Computed values

- Cs2GeS4 (C2/m): HSE06 calculated least direct gap 3.46 eV, calculated band gap with spin-orbit coupling 3.41 eV
- rutile RuO2(100)/orthorhombic MoO3(100) interface: r2SCAN+rVV10 (remark: this method failed a lab check: work of separation) work of separation 0.195 J/m²
- Ba-Rh-In compound BaRhIn (P213): r²SCAN energy of formation -0.47 eV per atom
- copper scandium aluminum oxide (Cu2ScAlO4) (P-3m1): r²SCAN field gradient Vzz (Cu) -8.08 ×10²¹ V/m², field gradient's asymmetry (Cu) 0.00, quadrupole coupling size (Cu) 43.0 MHz, highest NQR line (Cu) 21.5 MHz, field gradient Vzz (Sc) 1.34 ×10²¹ V/m², field gradient's asymmetry (Sc) 0.00